| Compound | Space group | Theory | Formation energy from the elements [eV/atom] |
|---|---|---|---|
| WMoCSi | P3m1 | WC | -0.1 |